DFT results

compound	functional	κph(300 K) along a from HSE06 Boltzmann transport calculations [W/(m K)]	b-axis lattice thermal conductivity at 300 K (HSE06, phonon BTE) [W/(m K)]	lattice thermal conductivity along the c axis at 300 K (BTE, HSE06) [W/(m K)]	phonon mean free path at which the normalized cumulative κL reaches 0.5 (BTE with HSE06, T = 300 K) [nm]	directionally averaged lattice thermal conductivity κL of the isotopically pure crystal at 300 K from the HSE06 phonon BTE [W/(m K)]	relative contribution of four-phonon processes to the scattering of heat-carrying modes at 300 K, from the Boltzmann transport equation with HSE06 [%]
double perovskite Ca₃TeO₆	DFT-HSE06	3.02	3.12	2.94	20.6	3.06	16.1